| Formula | Space group | Method | Remark | Result |
|---|---|---|---|---|
| Rh<sub>3</sub>Cu<sub>3</sub>S<sub>8</sub> | R-3m | r²SCAN | metallic, and in good metals electrons carry most of the heat | ratio of bulk modulus to shear modulus 3.81; longitudinal acoustic velocity 5.31 km/s; transverse speed of sound 2.34 km/s; Debye velocity 2.65 km/s; Debye temperature θ<sub>D</sub> 308 K; minimum lattice thermal conductivity κ<sub>min</sub> 0.85 W m⁻¹ K⁻¹ |
| GaInLa<sub>2</sub> | P4/mmm | PET-OMat-S (machine-learned potential) | - | single-crystal elastic constant C44 33.85 GPa; isotropic Poisson ratio (VRH) 0.322; speed of sound (longitudinal, polycrystalline) 3.357 km/s; transverse wave speed c<sub>T</sub> in a polycrystalline solid 1.720 km/s; θ<sub>D</sub> from elastic constants 186.8 K |